CaMgSn2O6 [R3, no. 146] by DFT-r2SCAN -> unit cell volume (hexagonal axes, 30 atoms) 360.0 Å³
RuCu3Al3 [R3m] by DFT-r2SCAN -> volume of the unit cell (hexagonal axes) 280.7 Å³, number of formula units Z 3
CaTa2O6 [P42/mnm] by DFT-PBE -> volume of the unit cell 232.5 Å³, number of atoms in the cell 18
WO3 [P4/nmm] by r²SCAN+rVV10 -> unit cell volume (Z = 2) 110.9 Å³, volume per atom 13.86 Å³